Calculated properties

[r2SCAN+U] K2 N6 Ni1 O12 Pb1 (space group No. 202): bulk modulus divided by modulus of rigidity = 2.28, v_l = 4.14 km s⁻¹, transverse acoustic velocity = 2.18 km s⁻¹, average speed of sound = 2.44 km s⁻¹, Debye temperature = 305 K, κ_min = 0.84 W/mK